First-principles data

With DFT-r2SCAN, we obtain for ZrHfO in P2_1/c an interband ε2 (3 eV) of 14 and an interband ε2 (5 eV) of 8.7.

With DFT-r2SCAN, we obtain for IrRhO4 in Cmmm an interband ε2 (3 eV) of 8.1 and an interband ε2 (5 eV) of 4.0.

With DFT-r2SCAN, we obtain for Al4Au4Mg5 in I4/m an interband ε2 (3 eV) of 8.3 and an interband ε2 (5 eV) of 2.1.

With DFT-r2SCAN, we obtain for NiCo2Si in I-4m2 an interband ε2 (0.5 eV) of 44, an interband ε2 (0.75 eV) of 29, an interband ε2 (1 eV) of 27, an interband ε2 (1.25 eV) of 31, an interband ε2 (1.5 eV) of 27 and an interband ε2 (2 eV) of 28.

Calculations on SnRhSr in C2/m with DFT-r2SCAN yield an interband ε2 (3 eV) of 7.2 and an interband ε2 (5 eV) of 6.0.

With DFT-r2SCAN, we obtain for GaCu2Ca2 in Immm an interband ε2 (3 eV) of 4.9 and an interband ε2 (5 eV) of 5.0.

Calculations on Al5Sr4 in P6_3/mmc with DFT-r2SCAN yield an interband ε2 (0.5 eV) of 48, an interband ε2 (0.75 eV) of 40, an interband ε2 (1 eV) of 30, an interband ε2 (1.25 eV) of 29, an interband ε2 (1.5 eV) of 21 and an interband ε2 (2 eV) of 20.

Calculations on BiCuMg in P6_3mc with DFT-r2SCAN yield an interband ε2 (3 eV) of 18 and an interband ε2 (5 eV) of 7.5.

Calculations on PdMo2Nb3 in P4/mmm with DFT-r2SCAN yield an interband ε2 (3 eV) of 20 and an interband ε2 (5 eV) of 15.

Calculations on GaPdMgSc in F-43m with DFT-r2SCAN yield an interband ε2 (0.5 eV) of 24, an interband ε2 (0.75 eV) of 54, an interband ε2 (1 eV) of 36, an interband ε2 (1.25 eV) of 19, an interband ε2 (1.5 eV) of 10 and an interband ε2 (2 eV) of 7.2.

Calculations on Ag5Ga3 in Immm with DFT-r2SCAN yield an interband ε2 (0.5 eV) of 90, an interband ε2 (0.75 eV) of 68, an interband ε2 (1 eV) of 59, an interband ε2 (1.25 eV) of 33, an interband ε2 (1.5 eV) of 27 and an interband ε2 (2 eV) of 17.

With DFT-r2SCAN, we obtain for CaMgZnAl in F-43m an interband ε2 (0.5 eV) of 20, an interband ε2 (0.75 eV) of 23, an interband ε2 (1 eV) of 42, an interband ε2 (1.25 eV) of 35, an interband ε2 (1.5 eV) of 35 and an interband ε2 (2 eV) of 20.